| formula | space group | functional | result |
|---|---|---|---|
| Ga<sub>7</sub>AlSe<sub>8</sub> | P3m1 | HSE06+D3(BJ) | unit cell volume 377.9 Å³; number of formula units Z 1 |
| K<sub>2</sub>PdS<sub>2</sub> | Immm | r²SCAN+D3(BJ) | volume of the unit cell (10 atoms) 235.2 Å³ |
| K<sub>2</sub>Se | Pnma | LDA | volume of the conventional unit cell (Z = 4) 374.3 Å³ |
| CeWO<sub>4</sub> | C2/c | CHGNet 0.3.0 (machine-learned potential) | volume of the unit cell (24 atoms) 322.3 Å³ |